| crystal | space group | case | functional | remark | result |
|---|---|---|---|---|---|
| Mg2ZrAg3 | P4/mmm | - | r²SCAN | - | elastic constant (C11) 110 GPa; elastic constant (C12) 65.5 GPa; elastic constant (C13) 70.8 GPa; elastic constant (C33) 101 GPa; elastic constant (C44) 57.9 GPa; elastic constant (C66) 45.1 GPa |
| Ti4Ir2Pt3 | C2/m | - | r²SCAN | - | mean Bader charge (Ti) 1.51 e; mean Bader charge (Ir) -1.21 e; mean Bader charge (Pt) -1.22 e |
| ZrMoN2 | R-3 | neutral Mo-site vacancy (site 2 of 2), 48-atom host supercell | PBEsol | doubtful: this method may have relaxed the cell to another structure than the given one | density of states within about 0.4 eV of the Fermi level 0.335 states/eV per atom |
| Rb2PbCoF6 | C2/m | - | r²SCAN+U | - | field gradient Vzz (Co) 9.40 ×10²¹ V/m²; field gradient's asymmetry (Co) 0.01; quadrupole coupling size (Co) 95.5 MHz; highest NQR line (Co) 20.5 MHz |
| TiPd2O6 | P-31m | in the ZrPd2O6 lattice | HSE06 | - | computed band gap 2.07 eV |
| YPd9Zn2 | P4/mmm | - | r²SCAN | metallic, and in good metals electrons carry most of the heat | bulk over shear modulus 4.18; longitudinal sound speed 4.41 km/s; transverse sound speed 1.88 km/s; mean sound speed 2.12 km/s; Debye temperature 254 K; minimum lattice thermal conductivity 0.73 W/(m K) |
| TlNpWO6 | Cm | - | r²SCAN+U | - | energy of formation -2.37 eV/atom |
| bixbyite diindium trioxide | - | Zn-for-In substitution next to a Ti-for-In substitution | HSE06 | the host may rearrange around Ti_In–Zn_In(+2); the host may rearrange around Zn_In(+1) | binding energy (positive if they attract) (Fermi level at the host's own trapped hole's level) -0.10 eV |
| Cs2RuBr2Cl4 | I4/mmm | - | r²SCAN+rVV10 shifted to the HSE06 gap | - | refractive index at 589 nm (across c) 1.94; refractive index at 589 nm (along c) 1.99 |
| dysprosium disulfide (DyS2) | P4/nmm | - | r²SCAN | - | width of hyperbolic range 1.98 eV; mean interband ε2 from 800 to 2500 nm 1.2 |
| amorphous HfAlZrOx (Hf:Al:Zr = 63:19:18) | - | - | r²SCAN with HSE06's shift | a learned potential made the glass | computed Tauc gap 5.375 eV; refractive index at 633 nm 2.070 |
| NiPtCu3 | Imm2 | - | SevenNet-l3i5 (machine-learned potential) | - | lowest optical phonon at the zone centre (negative if imaginary) 66.66 cm⁻¹ |
| Ti5MnFe4 | P4/mmm | - | r²SCAN | - | plasma frequency 3.77 eV; rms Fermi velocity 4.58 ×10⁵ m/s; resistivity times mean free path 18.0 ×10⁻¹⁶ Ω m²; lowest plasma frequency 3.21 eV; highest plasma frequency 4.02 eV; resistivity times mean free path along best axis 15.5 ×10⁻¹⁶ Ω m² |
| TmPtGa | Pnma | - | r²SCAN | - | mean Bader charge (Tm) 1.69 e; mean Bader charge (Pt) -1.81 e; mean Bader charge (Ga) 0.12 e |
| SnO(SeO3) | Ima2 | - | r²SCAN | - | elastic constant (C44) 18.8 GPa; elastic constant (C55) 24.3 GPa; elastic constant (C66) 19.9 GPa |
| Cs3Fe2I8 | C2/m | - | r²SCAN+U+rVV10 | - | energy of formation -1.01 eV/atom |
| CaV5O7 | P21/c | - | r²SCAN+U | - | computed least direct gap 0.17 eV |
| Ga2NAs | R3m | - | optB88-vdW | doubtful | density of states within about 0.4 eV of the Fermi level 0.119 states/eV per atom |
| HfTi5Ru4 | P4/mmm | - | r²SCAN | - | energy of formation -0.65 eV/atom |
| wurtzite GaP | P63mc | - | r²SCAN | - | nearest neighbours (Ga–P) 2.36 Å |
| LaMnSi | P4/nmm | - | PBEsol | without LO-TO splitting | top optical phonon 359 cm-1 |
| Ca3CdCl8 | R-3m | - | r²SCAN+rVV10 | - | energy above hull 31 meV/atom; cohesive energy 3.97 eV/atom; density 2.68 g/cm³ |
| Ni5CuB2 | Immm | - | r²SCAN | - | energy of formation -0.14 eV/atom |
| Sr3Ag2 | P4/mbm | - | SCAN | - | net moment 0.00 μB/atom |
| ZrMoTi2Si4 | Pm | - | PBEsol | - | lowest optical phonon at the zone centre (negative if imaginary) 147.5 cm⁻¹ |
| La2Cu2O5 | P42/m | temperature: 600 K | r²SCAN | - | lattice thermal conductivity within one 100 nm grain (a) 2.5 W/(m K); lattice thermal conductivity within one 100 nm grain (b) 2.5 W/(m K); lattice thermal conductivity within one 100 nm grain (c) 3.0 W/(m K) |
| Lu13Ni6In | R-3m | - | r²SCAN | - | electrons per atom (filled shells, Lu 5d) 2.2; band centre from the Fermi level (filled shells, Lu 5d) -1.79 eV; electrons per atom (filled shells, Lu 4f) 14; band centre from the Fermi level (filled shells, Lu 4f) -4.87 eV; electrons per atom (filled shells, Ni 3d) 8.9; band centre from the Fermi level (filled shells, Ni 3d) -2.06 eV |
| MgZrCu2 | Fm-3m | - | r²SCAN | - | plasma frequency 4.38 eV; rms Fermi velocity 5.42 ×10⁵ m/s; resistivity times mean free path 14.5 ×10⁻¹⁶ Ω m² |
| PaCl4 | I41/a | - | r²SCAN+rVV10 | - | sizes of spin moments (with spin-orbit coupling, Pa) 0.84 μB; net spin moment (with spin-orbit coupling) 0.92 μB per formula unit |
| In2Se | Pnnm | at 4 GPa | HSE06 | - | density of states within about 0.4 eV of the Fermi level 0.239 states/eV per atom |
| dirubidium oxalate (Rb2C2O4) | Pbam | electrons in the conduction band | r²SCAN+SOC | - | highest power factor over relaxation time (300 K) 5.0 ×10¹⁰ W/(m K² s); highest power factor over relaxation time (600 K) 12 ×10¹⁰ W/(m K² s); highest power factor over relaxation time (900 K) 18 ×10¹⁰ W/(m K² s) |
| GaAlN2 | Pmc21 | O-for-N substitution, 2b lattice site, (x, y, z) = (0.5, 0.34, 0.87), growth limit where this defect forms most easily | r²SCAN with HSE06 band edges | further charges may be stable | formation energy with Fermi level at valence band top (charge +1) -1.86 eV; formation energy with Fermi level at valence band top (charge -1) 6.57 eV |